DFT results

- gamma-BeLi2O4Si: DFT-r2SCAN energy above the hull (EAH) 7 meV/atom, cohesive energy 5.70 eV/atom, ρ_calc 2.65 g/cc [experiment: BeLi2O4Si (liberite, Pc): density = 2.69 g/cm³ (measured specific gravity)]
- MoSe3TeTi (Cm), lattice parameters set to HfTiSe3Te values: rev-vdW-DF2 DOS near E_F (about ±0.2 eV) 0.858 states/eV per atom